| Formula | Symmetry | Theory | Result |
|---|---|---|---|
| barium aluminum silicide Ba3Al2Si4 | No. 12 | r2SCAN meta-GGA | ⟨q_Bader⟩(Ba) 1.17 e; ⟨q_Bader⟩(Al) 1.57 e; ⟨q_Bader⟩(Si) -1.66 e |
| cerium platinum germanide CePt4Ge12 | No. 204 | r2SCAN meta-GGA | ⟨q_Bader⟩(Ce) 1.62 e; ⟨q_Bader⟩(Pt) -1.00 e; ⟨q_Bader⟩(Ge) 0.20 e |
| sodium cadmium palladium chloride Na2CdPdCl6 | No. 1 | r²SCAN+rVV10 | ⟨q_Bader⟩(Na) 0.89 e; ⟨q_Bader⟩(Cd) 1.20 e; ⟨q_Bader⟩(Pd) 0.72 e; ⟨q_Bader⟩(Cl) -0.62 e |
| Y2PdZn3 | Pmm2 | r2SCAN meta-GGA | ⟨q_Bader⟩(Y) 1.69 e; ⟨q_Bader⟩(Pd) -1.36 e; ⟨q_Bader⟩(Zn) -0.67 e |
| Mn2HfGe4O12 | No. 125 | r²SCAN+U | ⟨q_Bader⟩(Mn) 1.58 e; ⟨q_Bader⟩(Hf) 2.81 e; ⟨q_Bader⟩(Ge) 2.50 e; ⟨q_Bader⟩(O) -1.33 e |
| Ta2VGa2 intermetallic | No. 127 | r2SCAN meta-GGA | ⟨q_Bader⟩(Ta) 0.77 e; ⟨q_Bader⟩(V) 0.71 e; ⟨q_Bader⟩(Ga) -1.13 e |
| Nb2PtSn intermetallic | No. 123 | r2SCAN meta-GGA | ⟨q_Bader⟩(Nb) 0.79 e; ⟨q_Bader⟩(Pt) -1.57 e; ⟨q_Bader⟩(Sn) -0.01 e |
| LaPdGa11 intermetallic | No. 12 | r2SCAN meta-GGA | ⟨q_Bader⟩(La) 1.48 e; ⟨q_Bader⟩(Pd) -0.74 e; ⟨q_Bader⟩(Ga) -0.07 e |
| C14H11Br2Cu2N5 | No. 2 | r²SCAN+rVV10 | ⟨q_Bader⟩(Cu) 0.60 e; ⟨q_Bader⟩(C) 0.34 e; ⟨q_Bader⟩(N) -1.30 e; ⟨q_Bader⟩(H) 0.16 e; ⟨q_Bader⟩(Br) -0.58 e |
| ZrTiIr | Pnma | r2SCAN meta-GGA | ⟨q_Bader⟩(Zr) 1.55 e; ⟨q_Bader⟩(Ti) 1.34 e; ⟨q_Bader⟩(Ir) -2.89 e |
| Y2CuSb | Amm2 | r2SCAN meta-GGA | ⟨q_Bader⟩(Y) 1.56 e; ⟨q_Bader⟩(Cu) -1.38 e; ⟨q_Bader⟩(Sb) -1.74 e |
| Na2TlNiO4 | P2/m | r²SCAN+U | ⟨q_Bader⟩(Na) 0.87 e; ⟨q_Bader⟩(Tl) 1.50 e; ⟨q_Bader⟩(Ni) 1.41 e; ⟨q_Bader⟩(O) -1.16 e |
| CaBiRhO6 | P-31c | r2SCAN meta-GGA | ⟨q_Bader⟩(Ca) 1.67 e; ⟨q_Bader⟩(Bi) 2.51 e; ⟨q_Bader⟩(Rh) 1.87 e; ⟨q_Bader⟩(O) -1.01 e |
| lead zirconium oxide PbZrO3 | No. 62 | r2SCAN meta-GGA | ⟨q_Bader⟩(Pb) 1.39 e; ⟨q_Bader⟩(Zr) 2.67 e; ⟨q_Bader⟩(O) -1.35 e |
| Au4ZnIn intermetallic | No. 11 | r2SCAN meta-GGA | ⟨q_Bader⟩(Au) -0.37 e; ⟨q_Bader⟩(Zn) 0.62 e; ⟨q_Bader⟩(In) 0.87 e |
| Be(H2PO2)2 | No. 92 | r²SCAN+rVV10 | ⟨q_Bader⟩(Be) 1.77 e; ⟨q_Bader⟩(H) -0.56 e; ⟨q_Bader⟩(P) 3.45 e; ⟨q_Bader⟩(O) -1.61 e |
| Mn5GaSe8 | F-43m | r2SCAN meta-GGA | ⟨q_Bader⟩(Mn) 1.18 e; ⟨q_Bader⟩(Ga) 1.06 e; ⟨q_Bader⟩(Se) -0.87 e |
| Nb-1212 (Sr2GdCu2NbO8) | No. 140 | r²SCAN+U | ⟨q_Bader⟩(Sr) 1.64 e; ⟨q_Bader⟩(Gd) 2.14 e; ⟨q_Bader⟩(Cu) 1.11 e; ⟨q_Bader⟩(Nb) 2.86 e; ⟨q_Bader⟩(O) -1.31 e |
| NbNiTeSe | No. 53 | r²SCAN+rVV10 | ⟨q_Bader⟩(Ni) -0.13 e; ⟨q_Bader⟩(Nb) 1.24 e; ⟨q_Bader⟩(Te) -0.41 e; ⟨q_Bader⟩(Se) -0.71 e |
| Pd4Pt4Al intermetallic | No. 139 | r2SCAN meta-GGA | ⟨q_Bader⟩(Pd) -0.16 e; ⟨q_Bader⟩(Pt) -0.35 e; ⟨q_Bader⟩(Al) 2.06 e |
| magnesium hafnium nitride MgHf3N4 | No. 221 | r2SCAN meta-GGA | ⟨q_Bader⟩(Mg) 1.72 e; ⟨q_Bader⟩(Hf) 2.15 e; ⟨q_Bader⟩(N) -2.04 e |
| magnesium hafnium titanium nitride MgHf2Ti3N6 | No. 12 | r2SCAN meta-GGA | ⟨q_Bader⟩(Mg) 1.72 e; ⟨q_Bader⟩(Hf) 2.17 e; ⟨q_Bader⟩(Ti) 1.84 e; ⟨q_Bader⟩(N) -1.93 e |
| Y2CSb | No. 194 | r2SCAN meta-GGA | ⟨q_Bader⟩(Y) 1.75 e; ⟨q_Bader⟩(C) -2.31 e; ⟨q_Bader⟩(Sb) -1.19 e |
| CaCoGa4 | Pmma | r2SCAN meta-GGA | ⟨q_Bader⟩(Ca) 1.34 e; ⟨q_Bader⟩(Co) -0.68 e; ⟨q_Bader⟩(Ga) -0.17 e |